Q: What does r²SCAN+U give for CdNpTiO6 in P-31c?
A: The electrons per atom (filled shells, Ti 3d) is 1.9, the band centre from the valence band top (filled shells, Ti 3d) is -2.97 eV, the electrons per atom (filled shells, O 2p) is 4.7 and the band centre from the valence band top (filled shells, O 2p) is -2.33 eV.

Task: estimate the DFT (r2SCAN) result for LaAu₅Al₂ in Immm.
Answer: electrons per atom (filled shells, Al 3p) 2.4 and band centre from the Fermi level (filled shells, Al 3p) -3.60 eV

Task: estimate the DFT (r2SCAN) result for EuSeO₄ in Cmcm.
Answer: electrons per atom (filled shells, O 2p) 4.7 and band centre from the Fermi level (filled shells, O 2p) -6.42 eV

Q: What does DFT (r2SCAN) give for Li2La2Ge3 in Cmcm?
A: The electrons per atom (filled shells, Ge 4p) is 3.1 and the band centre from the Fermi level (filled shells, Ge 4p) is -2.14 eV.

Q: What does DFT (r2SCAN) give for PbSO3 in P21/m?
A: The electrons per atom (filled shells, O 2p) is 4.8 and the band centre from the valence band top (filled shells, O 2p) is -3.84 eV.

Q: What does DFT (r2SCAN) give for Cr4AlC2P in P-6m2?
A: The electrons per atom (filled shells, Cr 3d) is 5.1, the band centre from the Fermi level (filled shells, Cr 3d) is -2.72 eV, the electrons per atom (filled shells, Al 3p) is 2.2, the band centre from the Fermi level (filled shells, Al 3p) is -3.63 eV, the electrons per atom (filled shells, C 2p) is 3.3 and the band centre from the Fermi level (filled shells, C 2p) is -4.69 eV.

Task: estimate the DFT (r2SCAN) result for CsRb₂Tl₃F₆ in C2/m.
Answer: electrons per atom (filled shells, Cs 5p) 5.9, band centre from the valence band top (filled shells, Cs 5p) -6.53 eV, electrons per atom (filled shells, Rb 4p) 5.9, band centre from the valence band top (filled shells, Rb 4p) -8.80 eV, electrons per atom (filled shells, Tl 6s) 1.8 and band centre from the valence band top (filled shells, Tl 6s) -2.63 eV

Q: What does DFT (r2SCAN) give for Ti₃TaSn₂C₂ in P3m1?
A: The electrons per atom (filled shells, Sn 5p) is 2.8, the band centre from the Fermi level (filled shells, Sn 5p) is -3.85 eV, the electrons per atom (filled shells, C 2p) is 3.3 and the band centre from the Fermi level (filled shells, C 2p) is -4.14 eV.

Q: What does DFT (r2SCAN) give for Ca₃Sn₂S₇ in Pbam?
A: The electrons per atom (filled shells, Sn 5s) is 1.2, the band centre from the valence band top (filled shells, Sn 5s) is -8.16 eV, the electrons per atom (filled shells, Sn 5p) is 2.0, the electrons per atom (filled shells, S 3p) is 4.9 and the band centre from the valence band top (filled shells, S 3p) is -1.89 eV.

Q: What does DFT (r2SCAN) give for Ra(XeF2)5(AsF6)2 in Fmmm?
A: The electrons per atom (filled shells, F 2p) is 5.5 and the band centre from the valence band top (filled shells, F 2p) is -2.72 eV.

Q: What does DFT (r2SCAN) give for CsCl-type YbAg?
A: The electrons per atom (filled shells, Yb 5d) is 1.9, the band centre from the Fermi level (filled shells, Yb 5d) is -2.29 eV, the electrons per atom (filled shells, Yb 4f) is 13.7, the band centre from the Fermi level (filled shells, Yb 4f) is -0.35 eV, the electrons per atom (filled shells, Ag 4d) is 9.7 and the band centre from the Fermi level (filled shells, Ag 4d) is -5.22 eV.

Q: What does r²SCAN+rVV10 give for C₈H₂₄F₆N₇NiP in P-1?
A: The electrons per atom (filled shells, N 2p) is 3.5, the band centre from the valence band top (filled shells, N 2p) is -5.30 eV, the electrons per atom (filled shells, H 1s) is 0.6, the band centre from the valence band top (filled shells, H 1s) is -5.93 eV, the electrons per atom (filled shells, F 2p) is 5.4 and the band centre from the valence band top (filled shells, F 2p) is -6.29 eV.

Task: estimate the r²SCAN+rVV10 result for C₁₆H₁₆ClNO₃ in P2₁.
Answer: electrons per atom (filled shells, C 2p) 2.7, band centre from the valence band top (filled shells, C 2p) -5.25 eV, electrons per atom (filled shells, H 1s) 0.7, band centre from the valence band top (filled shells, H 1s) -5.68 eV, electrons per atom (filled shells, O 2p) 4.2 and band centre from the valence band top (filled shells, O 2p) -4.55 eV

Task: estimate the r²SCAN+rVV10 result for C₁₀H₁₂Cl₂N₄O₂Zn in P-1.
Answer: electrons per atom (filled shells, N 2p) 3.9, band centre from the valence band top (filled shells, N 2p) -5.03 eV, electrons per atom (filled shells, H 1s) 0.6, band centre from the valence band top (filled shells, H 1s) -5.91 eV, electrons per atom (filled shells, Cl 3p) 5.7 and band centre from the valence band top (filled shells, Cl 3p) -1.28 eV

Q: What does r²SCAN+rVV10 give for C₂₆H₃₈Cl₂N₂O₄Ru₂ in P-1?
A: The electrons per atom (filled shells, N 2p) is 3.4, the band centre from the valence band top (filled shells, N 2p) is -5.59 eV, the electrons per atom (filled shells, H 1s) is 0.6, the band centre from the valence band top (filled shells, H 1s) is -5.93 eV, the electrons per atom (filled shells, Ru 4d) is 6.6 and the band centre from the valence band top (filled shells, Ru 4d) is -2.32 eV.

Task: estimate the DFT (r2SCAN) result for NaYCu₂P₂ in P-3m1.
Answer: electrons per atom (filled shells, Y 4d) 2.1, electrons per atom (filled shells, Cu 3d) 9.7, band centre from the Fermi level (filled shells, Cu 3d) -3.55 eV, electrons per atom (filled shells, P 3p) 4.3 and band centre from the Fermi level (filled shells, P 3p) -3.50 eV